We ran r2SCAN+rVV10 on rhombohedral PtS2 [R-3m, #166] and found that its mean electron mass is 0.51 m_e.